Computed values

formula	space group	system	functional	remark	result
amorphous O66.67Ti33.33	-	S_{Ti}, mean over sites, Fermi level at the valence band's top, against orthorhombic S8 and ω-Ti	r2SCAN	the same calculation in HSE06 failed its lab check; a learned potential made the glass	formation energy of the +2 charge state 2.58 eV; formation energy of the +1 charge state 5.40 eV; formation energy of the 0 charge state 7.03 eV; formation energy of the -1 charge state 10.03 eV
OsMo2Te4	P-1, no. 2	-	r2SCAN+rVV10	-	density ρ 8.33 g/cm³; energy above the lowest-energy combination of other phases -23 meV per atom; E_coh 4.61 eV atom⁻¹
S substituting for Si at the PtSi(001)/Si(001) interface	-	areal density 0.84 × 10¹⁴ cm⁻²	HSE06	another sort of site lies lower; an idealized interface; the same calculation in r2SCAN failed its lab check	electron Schottky barrier height 0.59 eV; p-type Schottky barrier height 0.56 eV
La2CuGaSe5	Cmc2_1, no. 36	N_{Se}, Wyckoff site 4a, x = 0, y = 0.29, z = 0.03	r2SCAN+rVV10 with HSE06 band edges	-	no. of unpaired e⁻ (charge 0) 1; no. of unpaired e⁻ (charge -1) 0.00
wurtzite beryllium monoxide	-	V_{Be}-mediated Cd_{Be} diffusion, q = -2	r2SCAN	-	migration barrier within the (0 0 1) plane 2.15 eV; max. E_TS over solute jumps 0.36 eV; upper limit on E_mig for 3D diffusion 2.27 eV
InCrMo2O8	P-3m1	-	r2SCAN+U and HSE06	-	wavenumber of the most intense infrared band 808 cm⁻¹; IR intensity of the most intense mode 7901 km/mol; total integrated IR intensity 11780 km/mol; maximum polar LO phonon wavenumber 970 cm⁻¹
TaSeS	Pm, no. 6	-	PET-MAD-S 1.6 (machine-learned potential)	doubtful: it includes the strain energy of another functional's geometry	enthalpy of formation -1.07 eV atom⁻¹
VP2O7	P2_1, no. 4	-	GW (G0W0 from r2SCAN)	-	computed energy band gap 2.04 eV
TlMgBiBr6	P312, no. 149	-	AM05	-	computed E_g (direct) 3.086 eV
C20H24N2O6S2	P-1, no. 2	-	r2SCAN+rVV10	-	pressure derivative of the band gap -159 meV/GPa; computed ∂E_g/∂(ln V) 2.11 eV; computed volume deformation potential of the minimum direct band gap 2.11 eV; bulk modulus −V(∂P/∂V) 13.3 GPa
Au4SnSb	C2/m	-	r2SCAN	-	plasma energy ħω_p 7.74 eV; root mean square (RMS) electron velocity on the Fermi surface 11.4 ×10⁵ m/s; ρ·λ 9.71 ×10⁻¹⁶ Ω m²; lowest plasma frequency ω_p 7.09 eV; maximum plasma frequency 8.07 eV; ρ × λ (best axis) 9.04 ×10⁻¹⁶ Ω m²
La2RuPN	P4/nmm, no. 129	-	r2SCAN	-	electric field gradient (EFG) V_zz at nitrogen nuclei -2.93 ×10²¹ V/m²; nitrogen electric field gradient (EFG) asymmetry parameter 0.00; unsigned quadrupole coupling constant (QCC) of N 1.45 MHz; N NQR frequency ν_NQR (highest line) 1.09 MHz